Calculated properties

* CaO [Pm-3m]: AFQMC on cohesion (with the RPA's size correction) AFQMC cohesive energy 5.00 eV/atom, correlation share of E_coh 37 %; vs lab value: CaO (Fm-3m): cohesive energy 1062.5 kJ/mol (298.15 K, enthalpy of atomisation at 298 K)
* SrZrN2 [I41/amd]: AFQMC on cohesion (with the RPA's size correction) AFQMC cohesive energy 5.677 eV/atom, correlation share of E_coh 46 %